Calculated properties

We ran DFT-r2SCAN on rhombohedral Ag$_6$Ba$_2$GaZn in No. 166 and found that its hull distance is 62 meV atom⁻¹, its energy of cohesion is 2.75 eV/atom, its density of states at the Fermi level is 0.48 per eV per atom, its unrenormalized Sommerfeld coefficient γ$_0$ is 11.4 mJ/(mol K²) and its mass per unit volume is 7.06 g/cm³.